Crystal, Space group, Functional, Result
Mg2Al3Sn, R-3m, r²SCAN, 3p-projected electron count per Al site in the occupied bands 2.5; occupied Al 3p band centre relative to EF -3.95 eV; 5s-projected electron count per Sn site in the occupied bands 1.5; occupied Sn 5s band centre relative to EF -7.25 eV; 5p-projected electron count per Sn site in the occupied bands 3.2; occupied Sn 5p band centre relative to EF -3.37 eV
Ca2MgSbO6, P21/c, r²SCAN, 5s-projected electron count per Sb site in the occupied bands 0.6; occupied Sb 5s band centre relative to EF -7.16 eV; 5p-projected electron count per Sb site in the occupied bands 1.0; occupied Sb 5p band centre relative to EF -4.02 eV; 2p-projected electron count per O site in the occupied bands 5.2; occupied O 2p band centre relative to EF -1.67 eV
rhombohedral SrZn(SO4)2, "R-3, rhombohedral", r²SCAN, 3d-projected electron count per Zn site in the occupied bands 10; band center ε_3d − E_VBM of occupied Zn states -3.64 eV; 3p-projected electron count per S site in the occupied bands 1.2; band center ε_3p − E_VBM of occupied S states -6.07 eV; 2p-projected electron count per O site in the occupied bands 5.0; band center ε_2p − E_VBM of occupied O states -2.85 eV
Rb2KBiBr6, P21/c, r2SCAN+rVV10, 6p-projected electron count per Bi site in the occupied bands 2.0; 4p-projected electron count per Br site in the occupied bands 5.6; band center ε_4p − E_VBM of occupied Br states -1.05 eV